{"compound": "Ta2Nb2MoP5", "space_group": "P-6m2", "method": "r2SCAN", "cell volume V [Å³]": 311.6, "number of formula units Z": 2}
{"compound": "wurtzite-stannite Cu2CdSiSe4", "method": "HSE06", "cell volume V (Z = 2) [Å³]": 364.3}
{"compound": "BaAl2ZrSe6", "space_group": "I-42m", "method": "PBE", "cell volume V (Z = 2) [Å³]": 477.0}
{"compound": "PbV3O8", "space_group": "Cmmm", "method": "MACE-MPA-0 (machine-learned potential)", "cell volume V [Å³]": 270.6, "number of formula units Z": 2}
{"compound": "Mn4SiC2As", "space_group": "P-6m2", "method": "PBEsol", "remark": "not the ground state", "cell volume V [Å³]": 83.98, "number of atoms in the cell": 8, "volume per atom [Å³]": 10.50}
{"compound": "TiVW2N2", "space_group": "Imm2", "method": "vdW-DF3-opt2", "cell volume V (Z = 2) [Å³]": 137.6}
{"compound": "SnGe3Se4", "space_group": "Cmmm", "method": "PBEsol", "cell volume V [Å³]": 376.4, "number of atoms in the cell": 16}
{"compound": "Ba2TiVS6", "space_group": "P-3m1", "method": "LDA", "cell volume V [Å³]": 207.9, "number of formula units Z": 1}